Simulation summary

FeSi-type RuSi in P2_13, cubic, Li_i center / r2SCAN, against HSE06's band edges / donor ionization energy ΔED from the conduction band edge 0.09 eV / distance of the deepest charge transition level from the closer band edge 0.09 eV
rock salt MgS, N_S center / r2SCAN, against HSE06's band edges / donor ionization energy ΔED from the conduction band edge 3.04 eV / acceptor ionization energy 0.76 eV / distance of the deepest charge transition level from the closer band edge 0.76 eV / defect-related photoluminescence (PL) peak energy 1.99 eV / classical barrier for nonradiative carrier capture 0.94 eV
Na3Y4AgSe6S2 in R-3m, rhombohedral, v_Se center / r2SCAN, against HSE06's band edges / donor ionization energy ΔED from the conduction band edge 1.46 eV / distance of the deepest charge transition level from the closer band edge 1.22 eV
GeI2 in Fddd, Te on I's site / r2SCAN+rVV10, against HSE06's band edges / donor ionization energy ΔED from the conduction band edge 2.34 eV / EA − EV of the dopant 0.32 eV / distance of the deepest charge transition level from the closer band edge 0.32 eV
Ga4GeSb2Se in I-42m, tetragonal, Ni_i center / r2SCAN, against HSE06's band edges / donor ionization energy ΔED from the conduction band edge 0.42 eV / distance of the deepest charge transition level from the closer band edge 0.24 eV
CsK2Au3Sb2 in R-3m, rhombohedral, K_i center / a hydrogen-like model (on r2SCAN+rVV10's band mass) (remark: a hydrogen-like estimate) / donor ionization energy ΔED from the conduction band edge 0.02 eV / distance of the deepest charge transition level from the closer band edge 0.02 eV
Ca4Bi6O13 in Amm2, interstitial C / r2SCAN, against HSE06's band edges / donor ionization energy ΔED from the conduction band edge 0.45 eV / distance of the deepest charge transition level from the closer band edge 0.81 eV
Cu2P7 in C2/m, Hf on P's site / r2SCAN, against HSE06's band edges / donor ionization energy ΔED from the conduction band edge 0.59 eV / acceptor ionization energy 1.27 eV / distance of the deepest charge transition level from the closer band edge 0.59 eV
TiGeO3 in R-3, rhombohedral, v_O center / r2SCAN+rVV10, against HSE06's band edges / donor ionization energy ΔED from the conduction band edge 0.79 eV / distance of the deepest charge transition level from the closer band edge 0.89 eV
pseudowollastonite (CaSiO3) in C2/c, monoclinic, Cl_i center / r2SCAN, against HSE06's band edges / donor ionization energy ΔED from the conduction band edge 5.14 eV / distance of the deepest charge transition level from the closer band edge 1.75 eV / acceptor ionization energy 1.75 eV
Be2Si2AsP3 in C2, monoclinic, Ni_i center / r2SCAN, against HSE06's band edges / donor ionization energy ΔED from the conduction band edge 1.31 eV / distance of the deepest charge transition level from the closer band edge 0.37 eV
TlYTeSe in R3m, rhombohedral, H_i center / r2SCAN+rVV10, against HSE06's band edges / donor ionization energy ΔED from the conduction band edge 1.38 eV / formation energy of interstitial H⁺ with the Fermi level at the valence band maximum 1.74 eV
Bi2SiO5 in Cmc21, Pb on Bi's site / r2SCAN, against HSE06's band edges / donor ionization energy ΔED from the conduction band edge 3.05 eV / distance of the deepest charge transition level from the closer band edge 1.09 eV / acceptor ionization energy 1.09 eV
CdGaSbTe in R3m, interstitial Ag / a hydrogen-like model (on r2SCAN+rVV10's band mass) (remark: a hydrogen-like estimate) / donor ionization energy ΔED from the conduction band edge 0.00 eV / distance of the deepest charge transition level from the closer band edge 0.00 eV
Be3ZnPo4 in Pmn2_1, orthorhombic, H_i center / r2SCAN, against HSE06's band edges / donor ionization energy ΔED from the conduction band edge 1.57 eV / acceptor ionization energy 0.25 eV / distance of the deepest charge transition level from the closer band edge 0.25 eV / formation energy of interstitial H⁺ with the Fermi level at the valence band maximum 1.62 eV